When ScAlCr2S6 [R3] is calculated with r2SCAN + spin-orbit coupling, the spin contribution to the magnetization is 0.39 T.

When Sc4CoAu3 [P4/mmm] is calculated with r2SCAN + spin-orbit coupling, the spin contribution to the magnetization is 0.06 T.

When LiCrV(PO4)2F2 [P1] is calculated with r2SCAN + spin-orbit coupling, the spin contribution to the magnetization is 0.28 T.

When Ti2Mn [I4/mmm] is calculated with r2SCAN + spin-orbit coupling, the spin contribution to the magnetization is 0.30 T.